DFT results

compound	space group	case	theory	remark	result	experimental value
Y4RuZn3	P4/mmm	-	PBEsol+DMFT	-	coefficient of the T-linear term in the electronic heat capacity 15.408 mJ/(mol K²)	-
VMoPd3	C2/m	-	DFT-r2SCAN	-	hull distance 100 meV atom⁻¹; E_coh 4.64 eV atom⁻¹; Fermi-level density of states 0.81 per eV per atom; bare linear specific-heat coefficient γb 9.55 mJ/(mol K²); ρ_calc 10.48 g/cm^3	-
Nb3Sb	Pm-3n	-	PBEsol+DMFT	-	coefficient of the T-linear term in the electronic heat capacity 4.148 mJ/(mol K²)	Sommerfeld coefficient = 4.4 mJ/(mol K²) (A15, heat capacity)
melt-quenched amorphous SiAlLaBOx (Si:Al:La:B = 54:23:18:5)	-	-	r²SCAN+rVV10	a learned potential made the glass	vibrational entropy at 300 K 1.95 k_B per atom; zero-point energy (ZPE) 94.2 meV atom⁻¹	-
Hf4SiC2As	P-6m2	-	DFT-r2SCAN	-	hull distance 87 meV atom⁻¹; E_coh 6.99 eV atom⁻¹; Fermi-level density of states 0.31 per eV per atom; bare linear specific-heat coefficient γb 5.92 mJ/(mol K²); ρ_calc 11.15 g/cm^3; DFT+SOC formation energy -0.963 eV atom⁻¹	-
NiCr2TiO6	R3	-	r²SCAN+U	-	phonon entropy Sph(50 K) 3 J/(mol K); phonon entropy Sph(100 K) 22 J/(mol K); phonon entropy Sph(200 K) 85 J/(mol K); phonon entropy Sph(298 K) 149 J/(mol K); phonon entropy Sph(600 K) 295 J/(mol K); phonon entropy Sph(1000 K) 416 J/(mol K)	-
Co4PdPt4	I4/mmm	-	DFT-r2SCAN	-	hull distance 56 meV atom⁻¹; E_coh 5.16 eV atom⁻¹; Fermi-level density of states 0.72 per eV per atom; bare linear specific-heat coefficient γb 15.21 mJ/(mol K²); ρ_calc 15.36 g/cm^3; DFT+SOC formation energy -0.067 eV atom⁻¹	-
cadmium telluromolybdate (CdMoTeO6)	P-42_1m	-	r²SCAN+rVV10	-	phonon entropy Sph(50 K) 22.5 J/(mol K); phonon entropy Sph(100 K) 67.5 J/(mol K); phonon entropy Sph(200 K) 147.6 J/(mol K); phonon entropy Sph(298 K) 210.6 J/(mol K); phonon entropy Sph(600 K) 344.7 J/(mol K); phonon entropy Sph(1000 K) 453.6 J/(mol K)	-
La2Pt3InGe4	P-4m2	-	DFT-r2SCAN	-	hull distance 32 meV atom⁻¹; E_coh 5.21 eV atom⁻¹; Fermi-level density of states 0.32 per eV per atom; bare linear specific-heat coefficient γb 7.5 mJ/(mol K²); ρ_calc 10.39 g/cm^3; DFT+SOC formation energy -0.914 eV atom⁻¹	-
Cu2ZnSiTeS3	Cm	-	DFT-r2SCAN	-	Cv (T = 50 K) 54.4 J/(mol K); Cv (T = 100 K) 108.8 J/(mol K); Cv (T = 200 K) 160.8 J/(mol K); Cv (T = 298 K) 179.2 J/(mol K); Cv (T = 600 K) 194.4 J/(mol K); Cv (T = 1000 K) 197.6 J/(mol K)	-
Sc4Pd2AgZn	R-3m	-	DFT-r2SCAN	-	hull distance 15 meV atom⁻¹; E_coh 4.19 eV atom⁻¹; Fermi-level density of states 0.63 per eV per atom; bare linear specific-heat coefficient γb 11.92 mJ/(mol K²); ρ_calc 6.35 g/cm^3	-
SrLa4Te5	I4/mmm	-	r²SCAN+rVV10	-	hull distance 15 meV atom⁻¹; E_coh 5.00 eV atom⁻¹; Fermi-level density of states 0.61 per eV per atom; bare linear specific-heat coefficient γb 14.4 mJ/(mol K²); ρ_calc 6.22 g/cm^3; DFT+SOC formation energy -1.860 eV atom⁻¹	-
B2 nickel monoaluminide (NiAl)	-	-	DFT-PBEsol	doubtful	entropy (298.15 K) 51.02 J/(mol K)	standard entropy = 54.1 J/(mol K) (cubic, 298 K)
La2Y2Co	C2/m	-	DFT-r2SCAN	-	hull distance 75 meV atom⁻¹; E_coh 4.14 eV atom⁻¹; Fermi-level density of states 1.16 per eV per atom; bare linear specific-heat coefficient γb 13.70 mJ/(mol K²); ρ_calc 5.53 g/cm^3	-
Pd3Te2	Cmcm	-	PBEsol+DMFT	doubtful: the k-mesh, or the interpolation on it, may be too coarse	coefficient of the T-linear term in the electronic heat capacity 8.270 mJ/(mol K²)	-
Ca2Sn3O8	C2/m	-	DFT-r2SCAN	-	Cv (T = 50 K) 31 J/(mol K); Cv (T = 100 K) 95 J/(mol K); Cv (T = 200 K) 196 J/(mol K); Cv (T = 298 K) 250 J/(mol K); Cv (T = 600 K) 302 J/(mol K); Cv (T = 1000 K) 316 J/(mol K)	-
Pd8ZnAs2	Cm	-	DFT-r2SCAN	-	hull distance 47 meV atom⁻¹; E_coh 4.00 eV atom⁻¹; Fermi-level density of states 0.47 per eV per atom; bare linear specific-heat coefficient γb 12.3 mJ/(mol K²); ρ_calc 10.55 g/cm^3	-
NiAs-type IrSn	-	-	DFT-r2SCAN	-	phonon entropy Sph(50 K) 11.0 J/(mol K); phonon entropy Sph(100 K) 31.2 J/(mol K); phonon entropy Sph(200 K) 60.6 J/(mol K); phonon entropy Sph(298 K) 79.4 J/(mol K); phonon entropy Sph(600 K) 113.8 J/(mol K); phonon entropy Sph(1000 K) 139.0 J/(mol K)	-
PtIn10Se10	Pbam	-	r²SCAN+rVV10	-	hull distance 33 meV atom⁻¹; E_coh 3.46 eV atom⁻¹; Fermi-level density of states 0.03 per eV per atom; bare linear specific-heat coefficient γb 1.3 mJ/(mol K²); ρ_calc 6.35 g/cm^3; DFT+SOC formation energy -0.618 eV atom⁻¹	-
Tm6Ni2Hg	Immm	-	PBEsol+DMFT at 600 K with a fixed double counting	4f levels left out	magnetic-ion PDOS normalized to the total DOS at the poorer DMFT gap edge (0 when the gap is absent or determined by a wide band) 0.00 %; electronic heat capacity coefficient by DMFT 19.98 mJ/(mol K²)	-
SrNbIr	P4/nmm	-	DFT-r2SCAN	-	hull distance 14 meV atom⁻¹; E_coh 5.51 eV atom⁻¹; Fermi-level density of states 0.70 per eV per atom; bare linear specific-heat coefficient γb 4.92 mJ/(mol K²); ρ_calc 8.10 g/cm^3; DFT+SOC formation energy -0.398 eV atom⁻¹	-
half-Heusler TaRhSn	-	-	PET-OMAD-S (machine-learned potential)	-	lowest zone-centre optic mode frequency (negative when imaginary) 166.2 cm^-1; average linear CTE at room temperature 7.004 ×10⁻⁶ K⁻¹; heat-capacity-weighted average of the mode Grüneisen parameters at room temperature 1.789; constant-pressure heat capacity at room temperature 71.55 J/(mol K); entropy (298.15 K) 100.23 J/(mol K)	-
V9InSn2	P-3c1	double counting: fixed, bands: pbesol, kelvin: 600	PBEsol+DMFT at 600 K with a fixed double counting	-	magnetic-ion PDOS normalized to the total DOS at the poorer DMFT gap edge (0 when the gap is absent or determined by a wide band) 0.00 %; electronic heat capacity coefficient by DMFT 60 mJ/(mol K²)	-
(H3O)LiSO4	Pna2_1	-	DFT-r2SCAN	-	Cv (T = 50 K) 24 J/(mol K); Cv (T = 100 K) 54 J/(mol K); Cv (T = 200 K) 96 J/(mol K); Cv (T = 298 K) 127 J/(mol K); Cv (T = 600 K) 182 J/(mol K); Cv (T = 1000 K) 212 J/(mol K)	-